Simulation summary

We ran G0W0 with the Bethe-Salpeter equation (from r2SCAN) on ordered Hf0.75Ti0.25O2 in I-42m and found that its energy of the lowest-lying direct excitonic state at the G₀W₀+BSE level is 4.94 eV and its computed exciton binding energy E_b accounted for in the optical band gap is 0.86 eV. We ran G0W0 with the Bethe-Salpeter equation (from r2SCAN) on orthorhombic MgSiN2 and found that its energy of the lowest-lying direct excitonic state at the G₀W₀+BSE level is 6.37 eV and its computed exciton binding energy E_b accounted for in the optical band gap is 0.36 eV.